First-principles data

compound	space group	functional	result
Ga2AlP2As	P-3m1, trigonal	optPBE-vdW	cell volume V (6 atoms) 108.6 Å³
ZrPtIn	F-43m	MS2	unit cell volume (Z = 4) 259.0 Å³
In4AlPSb4	I-4m2, tetragonal	r2SCAN+SOC	cell volume V 638.9 Å³; number of atoms in the cell 20
sudburyite (palladium antimonide)	P63/mmc, hexagonal	GGA-PBE	conventional cell volume (Z = 2) 84.49 Å³; volume per atom 21.12 Å³
PbSb2Te4	R-3m	rev-vdW-DF2	unit cell volume (hexagonal axes, 21 atoms) 697.5 Å³
Hf2NbRh6Zn3	Immm, orthorhombic	MACE-MPA-0 (machine-learned potential)	volume of the conventional unit cell (24 atoms) 365.2 Å³; volume per atom 15.21 Å³
Na2U3Po6	C2/m, monoclinic	r2SCAN+rVV10	volume of the conventional unit cell (22 atoms) 806.7 Å³
Hf4Fe3Ru	P4/mmm	r²SCAN	conventional cell volume (Z = 1) 126.6 Å³